RhLiCu₄ in #216 / vdW-DF-cx / unit-cell volume 300.5 Å³ / number of formula units Z 4
Ta₄NbRe₅ in #139 / r²SCAN / unit-cell volume (40 atoms) 648.0 Å³ / volume per atom 16.20 Å³
SnSi₃O₈ in #5 / rigid-ion Morse (force field) / unit-cell volume (24 atoms) 354.5 Å³
Y₃Fe₂Mg in #123 / PET-OMat-S (machine-learned potential) / unit-cell volume 130.8 Å³ / number of formula units Z 1
BiSc₃Se₂Te₄ in #160 / PBE+D3(BJ) / unit-cell volume (hexagonal axes) 840.5 Å³ / number of atoms in the cell 30
Hf₁₅SnGe₁₆ in #8 / r²SCAN / unit-cell volume 1184 Å³ / number of formula units Z 2
Sn₂Cd₃Se₃Te₂ in #160 / r²SCAN / unit-cell volume (hexagonal axes, Z = 3) 1042 Å³
SrMg3Hf2Zr2Sb8 in C2/m / PET-OMat-S (machine-learned potential) / unit-cell volume 864.9 Å³ / number of formula units Z 2
Pb₅MgTi₂Nb₂O₁₅ in #8 / r²SCAN / unit-cell volume (Z = 2) 658.0 Å³ / volume per atom 13.16 Å³
NbAgGa₂ in #123 / LDA / unit-cell volume 61.62 Å³ / number of atoms in the cell 4
Mg3ZnO4 in C2/m / vdW-DF-C09 / unit-cell volume 153.0 Å³ / number of formula units Z 2 / volume per atom 9.561 Å³
RbSrSb in #129 / PET-OMAD-S (machine-learned potential) / unit-cell volume 265.2 Å³ / number of formula units Z 2
PtSn₄ in #68 / LDA / unit-cell volume (20 atoms) 457.9 Å³
InPt₅Pd₂ in #139 / HSE / unit-cell volume 248.3 Å³ / number of formula units Z 2 / volume per atom 15.52 Å³
Si₂HfVN₄ in #160 / GGA-PBEsol / unit-cell volume (hexagonal axes, Z = 3) 218.5 Å³
LiCuIn₂Se₄ in #82 / r2SCAN+rVV10 / unit-cell volume (Z = 2) 398.6 Å³
YIn2BN4 in I4/mmm / GGA-PBE / unit-cell volume (Z = 2) 202.6 Å³
ScGe in #63 / MACE-MPA-0 (machine-learned potential) / unit-cell volume (Z = 4) 153.9 Å³
Sc₅BSe₄ in #12 / r²SCAN / unit-cell volume 388.6 Å³ / number of formula units Z 2 / volume per atom 19.43 Å³
Re4CN in P-6m2 / r²SCAN / unit-cell volume (Z = 1) 68.76 Å³
Zn₂HgBiI₃ in #6 / PET-OMAD-S (machine-learned potential) (remark: doubtful: it relaxed to a cell whose proportions differ from the given one's by over 8%) / unit-cell volume (Z = 1) 269.1 Å³ / volume per atom 38.44 Å³
antifluorite Ca₂Si / GGA-PBE / unit-cell volume (Z = 4) 367.7 Å³
YSc₂Rh₃ in #123 / PET-OMAD-S (machine-learned potential) / unit-cell volume (Z = 1) 102.9 Å³ / volume per atom 17.16 Å³
Ac2Fe2Si2C in C2/m / r²SCAN / unit-cell volume 280.8 Å³ / number of formula units Z 2 / volume per atom 20.06 Å³